Computed values

According to r2SCAN+rVV10, Gd₂(C₃H₂O₆)₃·6H₂O (R32) has a net spin moment of 0.26 μB per atom.
At the DFT-r2SCAN level, boron carbide (B₁₃C₂) shows a net spin moment of 0.00 μB per atom.